First-principles data

GGA-PBEsol gives tetragonal Sc4ZrN4 (space group I4/m, No. 87) a modulus of rigidity of 127 GPa and a Young's modulus of elasticity of 308 GPa. r2SCAN+U gives monoclinic Cu2NiO4 (space group C2/c, No. 15) a modulus of rigidity of 63 GPa and a Young's modulus of elasticity of 166 GPa. r²SCAN gives trigonal ordered ZnSe0.8S0.2 (space group P3m1, No. 156) a modulus of rigidity of 30.4 GPa, a Young's modulus of elasticity of 79.1 GPa, a Poisson coefficient of 0.30, a calculated density of 5.07 g/cc, a B of 67.1 GPa and an A^U of 0.23. r2SCAN+U predicts that triclinic BaV8O16 (space group P-1, No. 2) has a modulus of rigidity of 52 GPa and a Young's modulus of elasticity of 140 GPa. r²SCAN predicts that monoclinic Y2Pt5B (space group Cm, No. 8) has a modulus of rigidity of 43.3 GPa, a Young's modulus of elasticity of 119 GPa, a Poisson coefficient of 0.37, a calculated density of 13.3 g/cc, a B of 151 GPa and an A^U of 0.68. r²SCAN gives tetragonal La2Ni3AgSn4 (space group P-4m2, No. 115) a modulus of rigidity of 35.8 GPa, a Young's modulus of elasticity of 95.6 GPa, a Poisson coefficient of 0.33, a calculated density of 8.11 g/cc, a B of 95.7 GPa and an A^U of 0.27. r2SCAN+rVV10 predicts that rhombohedral BiAs (bismuth arsenide) (space group R3m, No. 160) has a modulus of rigidity of 26.1 GPa, a Young's modulus of elasticity of 65.8 GPa, a Poisson coefficient of 0.26, a calculated density of 8.46 g/cc, a B of 41.1 GPa and an A^U of 2.6. r²SCAN predicts that HgAu2SiSe2S2 (space group C2) has a modulus of rigidity of 12 GPa and a Young's modulus of elasticity of 32 GPa. r²SCAN predicts that tetragonal Ca2Zn3Ga4Al (space group P-4m2, No. 115) has a modulus of rigidity of 43.1 GPa, a Young's modulus of elasticity of 107 GPa, a Poisson coefficient of 0.24, a calculated density of 5.13 g/cc, a B of 66.8 GPa and an A^U of 0.11. r²SCAN predicts that LaGaC (space group C2/m) has a modulus of rigidity of 48.8 GPa, a Young's modulus of elasticity of 121 GPa, a Poisson coefficient of 0.24, a calculated density of 5.97 g/cc, a B of 75.3 GPa and an A^U of 0.56. r2SCAN+U predicts that tetragonal Nd2Mo2O7 (space group I41/a, No. 88) has a modulus of rigidity of 86.1 GPa, a Young's modulus of elasticity of 225 GPa, a Poisson coefficient of 0.30, a calculated density of 6.76 g/cc, a B of 191 GPa and an A^U of 0.00. r2SCAN+rVV10 gives orthorhombic InAlSiTe4 (space group I222, No. 23) a modulus of rigidity of 14 GPa and a Young's modulus of elasticity of 35 GPa. r2SCAN+rVV10 predicts that Sr2RhAs (space group Amm2) has a modulus of rigidity of 19.0 GPa, a Young's modulus of elasticity of 50.2 GPa, a Poisson coefficient of 0.33, a calculated density of 5.45 g/cc, a B of 47.3 GPa and an A^U of 0.86. r2SCAN+rVV10 gives TbBiO2Cl2 (space group P4/nmm) a modulus of rigidity of 38 GPa and a Young's modulus of elasticity of 98 GPa. r²SCAN predicts that tetragonal Ti2Bi (space group I4/mmm, No. 139) has a modulus of rigidity of 34.1 GPa, a Young's modulus of elasticity of 88.8 GPa, a Poisson coefficient of 0.30, a calculated density of 7.83 g/cc, a B of 74.2 GPa and an A^U of 0.48. r²SCAN gives MnZr4S8 (space group F-43m) a modulus of rigidity of 22.8 GPa, a Young's modulus of elasticity of 60.8 GPa, a Poisson coefficient of 0.33, a calculated density of 3.83 g/cc, a B of 59.9 GPa and an A^U of 0.18. r²SCAN gives orthorhombic Sr3InGa (space group Cmcm, No. 63) a modulus of rigidity of 16.7 GPa, a Young's modulus of elasticity of 40.2 GPa, a Poisson coefficient of 0.20, a calculated density of 4.08 g/cc, a B of 22.4 GPa and an A^U of 0.22. r²SCAN gives rhombohedral Zr3N2Se2 (space group R-3m, No. 166) a modulus of rigidity of 38 GPa and a Young's modulus of elasticity of 94 GPa. r²SCAN predicts that Sc3SiSe2 (space group Immm) has a modulus of rigidity of 57.1 GPa, a Young's modulus of elasticity of 140 GPa, a Poisson coefficient of 0.22, a calculated density of 4.33 g/cc, a B of 83.6 GPa and an A^U of 0.40. r²SCAN predicts that tetragonal Ta4NbGe3 (space group I4/mcm, No. 140) has a modulus of rigidity of 106 GPa and a Young's modulus of elasticity of 272 GPa. r²SCAN gives Ni4Pt7 (space group P-1) a modulus of rigidity of 85.1 GPa, a Young's modulus of elasticity of 227 GPa, a Poisson coefficient of 0.33, a calculated density of 17.4 g/cc, a B of 228 GPa and an A^U of 0.43. r²SCAN gives Ti6Ir5Ga (space group C2/m) a modulus of rigidity of 85.0 GPa, a Young's modulus of elasticity of 225 GPa, a Poisson coefficient of 0.33, a calculated density of 12.2 g/cc, a B of 216 GPa and an A^U of 0.58. r²SCAN predicts that La3Zn8 (space group Immm) has a modulus of rigidity of 25.2 GPa, a Young's modulus of elasticity of 66.9 GPa, a Poisson coefficient of 0.33, a calculated density of 6.54 g/cc, a B of 64.8 GPa and an A^U of 0.42. r²SCAN predicts that Zr2PtAuAl2 (space group P-6m2) has a modulus of rigidity of 65.5 GPa, a Young's modulus of elasticity of 171 GPa, a Poisson coefficient of 0.30, a calculated density of 9.67 g/cc, a B of 140 GPa and an A^U of 0.42. r²SCAN predicts that PtAuTeO6 (space group C2/c) has a modulus of rigidity of 41.8 GPa, a Young's modulus of elasticity of 112 GPa, a Poisson coefficient of 0.34, a calculated density of 8.90 g/cc, a B of 104 GPa and an A^U of 1.5. r²SCAN predicts that cubic Y3Ni6Si2 (space group Im-3m, No. 229) has a modulus of rigidity of 73.2 GPa, a Young's modulus of elasticity of 185 GPa, a Poisson coefficient of 0.26, a calculated density of 6.74 g/cc, a B of 129 GPa and an A^U of 0.21. r²SCAN predicts that tetragonal Ti2CrGa (space group P4/mmm, No. 123) has a modulus of rigidity of 78.0 GPa, a Young's modulus of elasticity of 197 GPa, a Poisson coefficient of 0.26, a calculated density of 6.09 g/cc, a B of 139 GPa and an A^U of 0.19. r2SCAN+rVV10 predicts that orthorhombic S (sulfur) (space group C2221, No. 20) has a modulus of rigidity of 7.3 GPa, a Young's modulus of elasticity of 18.0 GPa, a Poisson coefficient of 0.24, a calculated density of 2.15 g/cc, a B of 11.3 GPa and an A^U of 2.5. In the lab, S (Fddd) shows a Young's modulus of 19.5 GPa and a density of 2.1 g/cm³ (293 K). In the lab, S (amorphous, glassy) shows a shear modulus of 2.1 GPa (273 K) and a Poisson's ratio of 0.379 (273 K). In the lab, S (orthorhombic, Fddd) shows a bulk modulus of 7.7 GPa. r2SCAN+rVV10 gives rhombohedral KAlTi2N4 (space group R-3m, No. 166) a modulus of rigidity of 114 GPa and a Young's modulus of elasticity of 285 GPa. r²SCAN predicts that tetragonal SrZnSn3 (space group I4mm, No. 107) has a modulus of rigidity of 9.1 GPa, a Young's modulus of elasticity of 25.8 GPa, a Poisson coefficient of 0.41, a calculated density of 6.09 g/cc, a B of 47.3 GPa and an A^U of 6.3. r²SCAN gives MnCoAl2 (space group P4/mmm) a modulus of rigidity of 98.5 GPa, a Young's modulus of elasticity of 236 GPa, a Poisson coefficient of 0.20, a calculated density of 5.58 g/cc, a B of 128 GPa and an A^U of 1.2. r²SCAN predicts that tetragonal Y3AuIn2 (space group P4/mmm, No. 123) has a modulus of rigidity of 31.8 GPa, a Young's modulus of elasticity of 82.9 GPa, a Poisson coefficient of 0.30, a calculated density of 7.55 g/cc, a B of 70.0 GPa and an A^U of 0.96.